First-principles data

| compound | space group | theory | rms group velocity of electrons at the Fermi energy [10⁵ m/s] | a-axis plasma frequency [eV] | plasma frequency ωp along b [eV] | c-axis plasma frequency [eV] |
|---|---|---|---|---|---|---|
| Ti5Ga3B | P63/mcm | DFT (r2SCAN) | 2.00 | 1.43 | 1.43 | 2.50 |
| Sc3SiC | Pm-3m | DFT (r2SCAN) | 3.71 | 3.15 | 3.15 | 3.15 |
| CsCl-type RhAl | - | DFT (r2SCAN) | 7.73 | 5.06 | 5.06 | 5.06 |